crystal  space group  system  functional  remark  result  experiment
cubic Rb$_2$O (100)/kesterite-type Cu$_2$ZnSnS$_4$ (100) interface  -  -  r2SCAN+rVV10  -  work of separation W$_{sep}$ 0.802 J/m^2; shortest distance across the interface 3.13 angstrom; interface dipole Δ -3.27 eV  -
BeZnSn$_2$As$_4$  I-4, No. 82  -  r2SCAN  -  volume 23.7 Å³ per atom  -
Hf3O3N2  Cm  Mn on Hf's site, site 2a at 0.05 0 0.68  r2SCAN with HSE06 band edges  -  transition level ε(1-/0) measured from the VBM 1.29 eV; transition level ε(1-/0) measured down from the CBM 3.13 eV; transition level ε(2-/1-) measured from the VBM 2.67 eV; transition level ε(2-/1-) measured down from the CBM 1.76 eV  -
TiC  P-6m2, No. 187  -  PBEsol  -  formation energy from the elements -0.22 eV per atom  TiC (Fm-3m): formation enthalpy = -184.1 kJ/mol (298.15 K, oxygen bomb calorimetry)
beta-K2SO4-type Cs$_2$SeO$_4$  Pnma, No. 62  -  r2SCAN  -  average QTAIM atomic volume of Cs 35.3 Å3; average QTAIM atomic volume of Se 8.3 Å3; average QTAIM atomic volume of O 18.5 Å3  -
Ba$_{13}$Sn$_8$Si$_6$As$_{22}$  I-42m, No. 121  point defect O$_{\mathrm{As}}$, site 8g at 0.19 0 0.5, in the growth that favours it most  r2SCAN+rVV10 with HSE06 band edges  further charges may be stable  E$_f$(q = +1, E$_F$ = E$_{VBM}$) 0.75 eV; E$_f$(q = -1, E$_F$ = E$_{VBM}$) 2.91 eV  -
Ca2CdAs2  Cmc21  electrons  r2SCAN with spin–orbit coupling  -  maximum S²σ/τ at 300 K 7.6 ×10¹⁰ W/(m K² s); maximum S²σ/τ at 600 K 23 ×10¹⁰ W/(m K² s); maximum S²σ/τ at 900 K 40 ×10¹⁰ W/(m K² s)  -
CaY2ZrO6  R3  Li on Ca's site  HSE06  -  transition level ε(1-/1+) measured from the VBM 0.95 eV; transition level ε(1-/1+) measured down from the CBM 5.28 eV  -
W$_4$V$_3$  R-3m, No. 166  -  PBEsol  without LO-TO splitting  highest Γ-point phonon frequency 288 cm⁻¹  -
Zr$_2$Co$_3$Sn$_2$  R3m, No. 160  (01-12) surface plane, terminated by 2 Zr, with 2 Co beneath  r2SCAN  -  work function φ 3.01 eV  -
La (001)/TiSi-terminated Mn5Si3-structured Ti$_5$Si$_3$ (0001) stack  -  -  r2SCAN+rVV10  -  work of separation W$_{sep}$ 2.61 J/m^2; work of adhesion W$_{ad}$ (at most 2γ_metal) 1.68 J/m^2; contact angle θ 0 °; interfacial distance 2.13 angstrom  -
Pt$_5$Sn  Cmmm, No. 65  point defect v$_{\mathrm{Pt}}^{0}$ (site 2 of 3), 36-atom cell, Sn-rich  TM  doubtful: it includes the strain energy of another functional's geometry  E$_f$ 1.07 eV  -
YScS$_2$  R-3m, No. 166  -  r2SCAN  -  luminous transmittance of a 10 nm thick film 77 %; width of the photon-energy range with hyperbolic dispersion 0.00 eV; mean imaginary part of the interband dielectric function from 800 to 2500 nm 4.0  -
Hf$_2$Fe$_3$Si  P6$_3$/mmc, No. 194  -  r2SCAN  -  formation energy from the elements -0.48 eV per atom  -
BaCuFeF$_7$  C2, No. 5  -  r2SCAN+U  -  DOS effective mass m$_d$* of the conduction band 14 m0; conduction-band effective DOS at 300 K 1.3e+21 cm⁻³; energy difference from the first conduction band to the next with the same spin 0.00 eV; hole effective mass 14 m0; hole DOS mass m$_{dh}$ 10 m0; 300 K effective density of valence-band states N$_V$ 8.1e+20 cm⁻³  -
Cu6SnWS8  F-43m  Sb on Sn's site  HSE06  -  transition level ε(0/1+) measured from the VBM 1.02 eV; transition level ε(0/1+) measured down from the CBM 0.59 eV; transition level ε(1-/0) measured from the VBM 1.48 eV; transition level ε(1-/0) measured down from the CBM 0.12 eV  -